compound & space group & functional & result \\
\hline
In3Li5O4 & C2/m & GGA-PBE & cell volume (Z = 2) 336.6 Å³ \\
CsGaSe$_{3}$ & Cc & HSE06 hybrid DFT & unit cell volume (20 atoms) 707.0 Å³ \\
Br$_{2}$K & C2/m & mBEEF & cell volume 471.6 Å³; number of atoms in the cell 12 \\
Ge$_{3}$S$_{2}$Se$_{6}$Sn & Pm & HSE06+D3(BJ) & volume of the conventional unit cell 260.2 Å³; number of formula units Z 1 \\
CeAg3Sb2 & P-3m1 & GGA-PBEsol & unit cell volume (6 atoms) 132.5 Å³; volume per atom 22.09 Å³ \\
As$_{3}$GaIn$_{3}$Sb & Amm2 & PW91 & volume of the conventional unit cell 473.2 Å³; number of formula units Z 2 \\
Ni$_{3}$Ta & Pm$\bar{3}$n & DFT-LDA & unit cell volume 94.38 Å³; number of formula units Z 2 \\
rubidium tetrachlorocadmate (Rb$_{2}$CdCl$_{4}$) & I4/mmm & PBE+D3(BJ) & unit-cell volume 441.2 Å³; number of atoms in the cell 14 \\
CrRuTa$_{2}$ & P4/mmm & PET-OMat-S (machine-learned potential) & unit cell volume (4 atoms) 61.40 Å³ \\
geikielite (magnesium titanate) & R$\bar{3}$ & r2SCAN meta-GGA & volume of the unit cell (hexagonal axes) 308.4 Å³; number of atoms in the cell 30 \\
S$_{8}$TiZr$_{3}$ & R$\bar{3}$m & r2SCAN+rVV10 & unit cell volume (hexagonal axes, 36 atoms) 812.3 Å³ \\
AgCuGd$_{2}$Ge$_{2}$ & Pmn2$_{1}$ & r2SCAN meta-GGA & unit cell volume (Z = 2) 245.8 Å³ \\